Simulation summary

rhombohedral Sb₂TeSe₂ (0001) surface (space group #166), Se termination above Sb by r2SCAN+rVV10 -> cleavage energy 20.2 meV/Å², average surface stress (fxx + fyy)/2 (positive in tension) 0.3 N/m